Computed values

We ran PET-MAD-S 1.6 (machine-learned potential) on YCuPbS3 (P21/m, no. 11) and found that its unit cell volume (Z = 2) is 261.9 Å³ and its volume per atom is 21.82 Å³. We ran DFT-LDA on α-aluminum and found that its cell volume V (4 atoms) is 63.39 Å³.